Task: estimate the SevenNet-l3i5 (machine-learned potential) result for F2 H1 Li1 (R3̄m, rhombohedral).
Answer: atomic volume 9 Å3/atom

Q: What does r2SCAN+rVV10 give for In2 S1 Te3 Zn1 (P1, triclinic)?
A: The B0 is 33 GPa.

Q: What does r2SCAN give for Ir3 Mg2 Zr1 (Cmmm, orthorhombic)?
A: The DOS at EF with SOC is 0.25 per eV per atom and the binding energy per atom relative to free atoms (SOC included) is 5.37 eV/atom.

Task: estimate the PBEsol result for Al3 Cu4 Hf1 (P4/mmm, tetragonal).
Answer: B0 136 GPa

Q: What does HSE06+BSE give for Al1 Li1 O8 Te2 (C2/m, monoclinic)?
A: The Eb (lowest direct exciton) is 1.025 eV and the first bright exciton energy EX is 2.253 eV.

Q: What does r2SCAN give for Cu1 Pt3 Zn2 (P4/mmm, tetragonal)?
A: The shear elastic modulus is 66.7 GPa, the Young modulus is 180 GPa, the Poisson ratio is 0.35, the volumetric mass density is 15.5 g/cm^3, the bulk modulus B is 202 GPa and the universal elastic anisotropy index is 1.4.

Task: estimate the r2SCAN+rVV10 result for amorphous GeSbSe (atomic ratio Ge:Sb:Se = 37:31:32) (remark: a learned potential made the glass).
Answer: gravimetric density 5.337 g/cm^3, Young modulus 36.263 GPa, CN_avg 3.117, average bond length 2.604 Å and ΔEf -0.020 eV/atom

Q: What does r2SCAN give for B1 O4 Sr1 Y1 (Pnma, orthorhombic)?
A: The shear elastic modulus is 45.7 GPa, the Young modulus is 119 GPa, the Poisson ratio is 0.31, the volumetric mass density is 4.36 g/cm^3, the bulk modulus B is 101 GPa and the universal elastic anisotropy index is 0.70.